At the r2SCAN+rVV10 level, W(110) deposited on α-cristobalite-type SiO₂(001) (remark: this method failed a lab check: a work of adhesion's change between two substrates) shows a contact angle of 111 degrees.